First-principles data

When BaHfF6 (barium hexafluorohafnate) (R-3m) is calculated with r²SCAN with spin–orbit coupling, the valence-band spin splitting Δv is 0.00 meV, the valence-band linear Rashba/Dresselhaus spin-splitting coefficient is 0.00 eV Å, the magnitude of the conduction-band spin splitting is 0.00 meV and the conduction-band spin-splitting coefficient α is 0.00 eV Å.
When C13H11NS2 (P-1) is calculated with r²SCAN with spin–orbit coupling, the valence-band spin splitting Δv is 0.00 meV, the valence-band linear Rashba/Dresselhaus spin-splitting coefficient is 0.00 eV Å, the magnitude of the conduction-band spin splitting is 0.00 meV and the conduction-band spin-splitting coefficient α is 0.00 eV Å.
When C9H12N2O5 (P2_1) is calculated with r²SCAN with spin–orbit coupling, the valence-band spin splitting Δv is 0.00 meV and the magnitude of the conduction-band spin splitting is 0.00 meV.
We ran r²SCAN with spin–orbit coupling on C23H22BrN3O3 (P1) and found that its valence-band spin splitting Δv is 0.00 meV and its magnitude of the conduction-band spin splitting is 0.00 meV.
When Tl5Te2Cl (I4/mcm) is calculated with r²SCAN with spin–orbit coupling, the valence-band spin splitting Δv is 0.00 meV, the valence-band linear Rashba/Dresselhaus spin-splitting coefficient is 0.00 eV Å, the magnitude of the conduction-band spin splitting is 0.00 meV and the conduction-band spin-splitting coefficient α is 0.00 eV Å.
We ran r²SCAN with spin–orbit coupling on ZnSnF6 (zinc hexafluorostannate) (R-3) and found that its valence-band spin splitting Δv is 0.00 meV, its valence-band linear Rashba/Dresselhaus spin-splitting coefficient is 0.00 eV Å, its magnitude of the conduction-band spin splitting is 0.00 meV and its conduction-band spin-splitting coefficient α is 0.00 eV Å.
We ran r²SCAN with spin–orbit coupling on SrICl (P21/m) and found that its valence-band spin splitting Δv is 0.00 meV, its valence-band linear Rashba/Dresselhaus spin-splitting coefficient is 0.00 eV Å, its magnitude of the conduction-band spin splitting is 0.00 meV and its conduction-band spin-splitting coefficient α is 0.00 eV Å.
When Cs3LaBi2O6 (P-3m1) is calculated with r²SCAN with spin–orbit coupling, the valence-band spin splitting Δv is 0.00 meV, the valence-band linear Rashba/Dresselhaus spin-splitting coefficient is 0.00 eV Å, the magnitude of the conduction-band spin splitting is 0.00 meV and the conduction-band spin-splitting coefficient α is 0.00 eV Å.
We ran r²SCAN with spin–orbit coupling on C6H9ClN4O5 (P-1) and found that its valence-band spin splitting Δv is 0.00 meV, its valence-band linear Rashba/Dresselhaus spin-splitting coefficient is 0.00 eV Å, its magnitude of the conduction-band spin splitting is 0.00 meV and its conduction-band spin-splitting coefficient α is 0.00 eV Å.
When LiNbFeSi (F-43m) is calculated with r²SCAN with spin–orbit coupling, the valence-band spin splitting Δv is 0.00 meV, the valence-band linear Rashba/Dresselhaus spin-splitting coefficient is 0.05 eV Å and the magnitude of the conduction-band spin splitting is 0.00 meV.
When Bi6SeO12 (R-3) is calculated with r²SCAN with spin–orbit coupling, the valence-band spin splitting Δv is 0.00 meV, the valence-band linear Rashba/Dresselhaus spin-splitting coefficient is 0.00 eV Å, the magnitude of the conduction-band spin splitting is 0.00 meV and the conduction-band spin-splitting coefficient α is 0.00 eV Å.
We ran r²SCAN with spin–orbit coupling on Li2Ca2BiSb (P-6m2) and found that its valence-band spin splitting Δv is 0.00 meV and its magnitude of the conduction-band spin splitting is 0.00 meV.
When Pa6UN12 (R-3) is calculated with r²SCAN with spin–orbit coupling, the valence-band spin splitting Δv is 0.00 meV, the valence-band linear Rashba/Dresselhaus spin-splitting coefficient is 0.00 eV Å, the magnitude of the conduction-band spin splitting is 0.00 meV and the conduction-band spin-splitting coefficient α is 0.00 eV Å.
When FrLi(NH2)2 (P6222) is calculated with r²SCAN with spin–orbit coupling, the valence-band spin splitting Δv is 2 meV, the valence-band linear Rashba/Dresselhaus spin-splitting coefficient is 0.10 eV Å and the magnitude of the conduction-band spin splitting is 0.00 meV.
When C15H16INO3 (P2_1) is calculated with r²SCAN with spin–orbit coupling, the valence-band spin splitting Δv is 15 meV, the valence-band linear Rashba/Dresselhaus spin-splitting coefficient is 0.08 eV Å and the magnitude of the conduction-band spin splitting is 2 meV.
We ran r²SCAN with spin–orbit coupling on SrSnV2O8 (P-3m1) and found that its valence-band spin splitting Δv is 0.00 meV, its valence-band linear Rashba/Dresselhaus spin-splitting coefficient is 0.00 eV Å, its magnitude of the conduction-band spin splitting is 0.00 meV and its conduction-band spin-splitting coefficient α is 0.00 eV Å.
When C14H14O6 (P-1) is calculated with r²SCAN with spin–orbit coupling, the valence-band spin splitting Δv is 0.00 meV, the valence-band linear Rashba/Dresselhaus spin-splitting coefficient is 0.00 eV Å, the magnitude of the conduction-band spin splitting is 0.00 meV and the conduction-band spin-splitting coefficient α is 0.00 eV Å.
We ran r²SCAN with spin–orbit coupling on Na4MgSi2Se6 (C2) and found that its valence-band spin splitting Δv is 54 meV and its magnitude of the conduction-band spin splitting is 0.00 meV.
When LaAcPa2O8 (I-4m2) is calculated with r²SCAN with spin–orbit coupling, the valence-band spin splitting Δv is 7 meV, the magnitude of the conduction-band spin splitting is 2 meV and the conduction-band spin-splitting coefficient α is 0.05 eV Å.